Calculated properties

Sc2GeTe4 in R-3m, rhombohedral / r2SCAN+rVV10 / cell volume (hexagonal axes, 21 atoms): 611.1 Å³
TiHfGe2Si2 in F222, orthorhombic / PET-MAD-S 1.6 (machine-learned potential) / conventional cell volume: 381.4 Å³ / number of formula units Z: 4
YSc4Ir5 in P4/mmm, tetragonal / PBEsol / unit cell volume: 167.9 Å³ / number of atoms in the cell: 10
Li2MgPt3O8 in R-3m, rhombohedral / r²SCAN / cell volume V (hexagonal axes, Z = 3): 472.9 Å³